HoAu2 in I4/mmm by r2SCAN => phonon energy below which half of the resistivity at 77 K lies 8.5 meV